crystal & symmetry & method & remark & result \\
\hline
cubic vanadium(II) selenide & No. 225 & LDA & not the ground state & net moment per formula unit 2.57 μB \\
rhombohedral W4ZrC5 & No. 166 & PBE & - & magnetic moment 0.00 μB per formula unit \\
hexagonal perovskite barium nickel trioxide & - & r²SCAN+U & - & net moment 0.00 μB/formula unit \\
hexagonal Pt2NaSe3 & No. 186 & r²SCAN & - & magnetic moment per formula unit 0.00 μB \\
rhombohedral Cu3Ac & No. 166 & r²SCAN+rVV10 & - & total spin moment 0.00 μB/formula unit \\
MnCoPdNi & Pmm2 & PBEsol & another spin order may be lower & total magnetic moment 6.30 μB/formula unit \\
A-type cerous oxide & - & r²SCAN+U & in its own antiferromagnetic order & net magnetic moment 0.00 μB per formula unit \\
tetragonal spinel LiZnNbO4 & P4322 & r²SCAN+rVV10 & - & magnetic moment 0.00 μB/formula unit \\
tetragonal MnK2Cl4Br2 & No. 139 & r²SCAN+SOC & another spin order may be lower & net magnetic moment 3.01 μB per formula unit \\
VAg4 & C2/m & PBEsol+SOC & - & total spin moment per formula unit 0.00 μB \\
cubic Ta63ZrN64 & No. 225 & r²SCAN & - & total magnetic moment per formula unit 0.00 μB \\
Nb2V2Ni2C & I-4m2 & PBE & - & total magnetization 0.00 μB per formula unit \\
LaNiC2 & Amm2 & r²SCAN & - & total magnetic moment 0.00 μB per formula unit \\
tetragonal VBa2O4 & No. 139 & vdW-DF2 & other calculations of this phase find no net moment & net moment 0.98 μB/formula unit \\
orthorhombic neodymium iridate & No. 44 & r²SCAN & 4f moments left out & total spin moment 0.00 μB/formula unit \\
trigonal magnesium bismuthate & No. 162 & HSE06 & - & magnetic moment per formula unit 0.00 μB \\
rhombohedral RuLiO3 & No. 161 & r²SCAN & - & net moment 0.00 μB/formula unit \\
monoclinic Nb2LiS4 & No. 12 & r²SCAN+rVV10 & the magnetic order is undecided & total magnetic moment 0.00 μB/formula unit \\
monoclinic Al6AsP5 & No. 5 & r²SCAN+rVV10 & - & magnetic moment 0.00 μB/formula unit \\
monoclinic H4MnO2BrCl & No. 8 & PBE & another spin order may be lower & magnetic moment 5.00 μB per formula unit \\
tetragonal Pt6PdRh & No. 123 & r²SCAN & - & total magnetic moment 3.89 μB/formula unit \\
orthorhombic nickel(II) bis(hydrogencyanamide) & No. 58 & r²SCAN & - & magnetic moment per formula unit 2.00 μB \\
tetragonal Sn4PtCs & No. 140 & r²SCAN & - & total magnetic moment per formula unit 0.00 μB \\
Li2O2 & P42/mnm & r²SCAN & - & net moment per formula unit 0.00 μB \\